{"formula": "monoclinic Mg4NiPtS8", "sg": "C2/m, monoclinic", "xc": "PBEsol", "unit cell volume [Å³]": 534.3, "number of formula units Z": 2, "volume per atom [Å³]": 19.08}
{"formula": "SrHS(OH)", "sg": "P21/m", "xc": "r2SCAN+rVV10", "unit cell volume (Z = 2) [Å³]": 159.9}
{"formula": "tetragonal PTO", "sg": "P4mm, tetragonal", "xc": "HSE06", "unit cell volume [Å³]": 67.96, "number of atoms in the cell": 5}
{"formula": "full-Heusler MnRu2Ge", "xc": "PET-OMat-S (machine-learned potential)", "remark": "not the ground state", "unit cell volume (Z = 4) [Å³]": 216.1}
{"formula": "rhombohedral Mg2Al3GaO8", "sg": "R-3m, rhombohedral", "xc": "PBEsol", "unit cell volume (hexagonal axes, 42 atoms) [Å³]": 409.4}
{"formula": "zircon-type ZrSiO4", "xc": "WC", "unit cell volume [Å³]": 262.2, "number of formula units Z": 4}
{"formula": "ZnGe2SiO5", "sg": "P3m1", "xc": "rev-vdW-DF2", "unit cell volume [Å³]": 117.1, "number of formula units Z": 1}
{"formula": "hexagonal MoRu2Co", "sg": "P-6m2, hexagonal", "xc": "r2SCAN", "unit cell volume (Z = 1) [Å³]": 54.04, "volume per atom [Å³]": 13.51}
{"formula": "trigonal Pt2Cu", "sg": "P-3m1, trigonal", "xc": "rVV10", "unit cell volume (3 atoms) [Å³]": 44.75}
{"formula": "cubic Cs2HgBiF6", "sg": "Fm-3m, cubic", "xc": "PET-MAD-S 1.6 (machine-learned potential)", "unit cell volume [Å³]": 896.0, "number of atoms in the cell": 40, "volume per atom [Å³]": 22.40}
{"formula": "orthorhombic LaReB4", "sg": "Cmmm, orthorhombic", "xc": "r2SCAN", "unit cell volume (Z = 4) [Å³]": 272.2}
{"formula": "triclinic Cu3Nb2O8", "sg": "P-1, triclinic", "xc": "HSE06", "unit cell volume [Å³]": 151.1, "number of atoms in the cell": 13}
{"formula": "tetragonal SnSiSb2", "sg": "P4/mmm, tetragonal", "xc": "MACE-MPA-0 (machine-learned potential)", "unit cell volume [Å³]": 96.59, "number of formula units Z": 1}
{"formula": "cubic Cs3NaMg4Te4Cl4", "sg": "P-43m, cubic", "xc": "r2SCAN+rVV10", "unit cell volume (16 atoms) [Å³]": 575.7}
{"formula": "CdP2O6", "sg": "C2/c", "xc": "r2SCAN", "unit cell volume [Å³]": 982.1, "number of atoms in the cell": 72}
{"formula": "monoclinic Si2GeO6", "sg": "C2, monoclinic", "xc": "rigid-ion Morse (force field)", "unit cell volume [Å³]": 247.4, "number of formula units Z": 2}
{"formula": "Ra2CaNpO6", "sg": "C2/m", "xc": "r2SCAN+U", "unit cell volume [Å³]": 334.8, "number of atoms in the cell": 20}
{"formula": "trigonal Ga2B2As3Sb", "sg": "P3m1, trigonal", "xc": "AM05", "unit cell volume (8 atoms) [Å³]": 152.6}
{"formula": "tetragonal YRuIn5", "sg": "P4/mmm, tetragonal", "xc": "TM", "unit cell volume [Å³]": 156.4, "number of formula units Z": 1}
{"formula": "tetragonal Y3Pt2Zn", "sg": "P4/mmm, tetragonal", "xc": "PBEsol", "unit cell volume [Å³]": 125.5, "number of atoms in the cell": 6}
{"formula": "Sc2Ge4TaNbO16", "sg": "C2", "xc": "PBEsol", "unit cell volume [Å³]": 478.2, "number of atoms in the cell": 48}
{"formula": "orthorhombic Sr(OH)2 (strontium hydroxide)", "sg": "Pnma, orthorhombic", "xc": "PBE+D3", "unit cell volume (20 atoms) [Å³]": 231.4}
{"formula": "tetragonal LiLa2H4", "sg": "I4/mmm, tetragonal", "xc": "r2SCAN", "unit cell volume [Å³]": 187.0, "number of formula units Z": 2, "volume per atom [Å³]": 13.36}
{"formula": "monoclinic Fr7Ni2Cl11", "sg": "C2/m, monoclinic", "xc": "r2SCAN+U", "unit cell volume (Z = 2) [Å³]": 1485}